1. Al₃WCo₂ in P4̄m2: PBEsol+DMFT electronic specific heat coefficient 15.552 mJ/(mol K²)
2. Cu₂Sc₇Se₂ in Imm2: r²SCAN energy above the convex hull 7 meV per atom, cohesive energy of the solid 4.50 eV/atom, density of states at the Fermi level 0.70 per eV per atom, unrenormalised electronic heat capacity coefficient 18.1 mJ/(mol K²), ρ 4.47 g/cm^3
3. BaTiO₃ (barium titanium oxide) in P2₁/m: r²SCAN isochoric heat capacity CV at T = 50 K 25.0 J/(mol K), isochoric heat capacity CV at T = 100 K 49.0 J/(mol K), isochoric heat capacity CV at T = 200 K 80.0 J/(mol K), isochoric heat capacity CV at T = 298 K 97.0 J/(mol K), isochoric heat capacity CV at T = 600 K 116.0 J/(mol K), isochoric heat capacity CV at T = 1000 K 121.5 J/(mol K); vs experiment: BaTiO3 (P4mm): heat capacity 24.49 cal/(mol K) (298 K)
4. InCuF₆ in R3̄: r²SCAN vibrational entropy S_vib at T = 50 K 13.6 J/(mol K), vibrational entropy S_vib at T = 100 K 49.6 J/(mol K), vibrational entropy S_vib at T = 200 K 124.8 J/(mol K), vibrational entropy S_vib at T = 298 K 186.4 J/(mol K), vibrational entropy S_vib at T = 600 K 312.0 J/(mol K), vibrational entropy S_vib at T = 1000 K 410.4 J/(mol K)
5. PdO₂ (palladium(IV) oxide) in R3̄m: r2SCAN+rVV10 isochoric heat capacity CV at T = 50 K 5.4 J/(mol K), isochoric heat capacity CV at T = 100 K 15.0 J/(mol K), isochoric heat capacity CV at T = 200 K 37.2 J/(mol K), isochoric heat capacity CV at T = 298 K 52.2 J/(mol K), isochoric heat capacity CV at T = 600 K 67.8 J/(mol K), isochoric heat capacity CV at T = 1000 K 72.3 J/(mol K)
6. Pd₂La₅As in I4/mcm: r²SCAN energy above the convex hull 98 meV per atom, cohesive energy of the solid 4.64 eV/atom, density of states at the Fermi level 1.06 per eV per atom, unrenormalised electronic heat capacity coefficient 20.00 mJ/(mol K²), ρ 7.25 g/cm^3
7. Ba3Sc2TaO9 in P-3m1: r²SCAN energy above the convex hull 31 meV per atom, cohesive energy of the solid 6.53 eV/atom, density of states at the Fermi level 0.29 per eV per atom, unrenormalised electronic heat capacity coefficient 10.3 mJ/(mol K²), ρ 6.45 g/cm^3, ΔHf (incl. SOC) -3.351 eV/atom
8. TiZn2Ge in C2/m: PBEsol+DMFT electronic specific heat coefficient 3.460 mJ/(mol K²)
9. Co₃Cr in Pm3̄m, (111) facet, 4.0 Å film: PBEsol+DMFT electronic specific heat coefficient 35.604 mJ/(mol K²)
10. CaAg2Ga3 in P6/mmm: r²SCAN energy above the convex hull 63 meV per atom, cohesive energy of the solid 3.00 eV/atom, density of states at the Fermi level 0.27 per eV per atom, unrenormalised electronic heat capacity coefficient 3.78 mJ/(mol K²), ρ 6.72 g/cm^3
11. Co₂Te₅ in C2/c: r²SCAN energy above the convex hull 53 meV per atom, cohesive energy of the solid 3.06 eV/atom, density of states at the Fermi level 0.36 per eV per atom, unrenormalised electronic heat capacity coefficient 5.88 mJ/(mol K²), ρ 7.70 g/cm^3, ΔHf (incl. SOC) -0.087 eV/atom
12. In₇Ir₄Ca₃ in C2/m: r²SCAN energy above the convex hull 77 meV per atom, cohesive energy of the solid 4.12 eV/atom, density of states at the Fermi level 0.45 per eV per atom, unrenormalised electronic heat capacity coefficient 14.7 mJ/(mol K²), ρ 9.10 g/cm^3, ΔHf (incl. SOC) -0.426 eV/atom